Calculated properties

Cs₅Np₂F₁₂ (space group P1̄, No. 2); r²SCAN+U; conventional cell volume: 418.8 Å³; number of atoms in the cell: 19
CoGaAl₂ (space group Cmcm, No. 63); r²SCAN+rVV10; volume of the conventional unit cell (Z = 4): 219.2 Å³; volume per atom: 13.70 Å³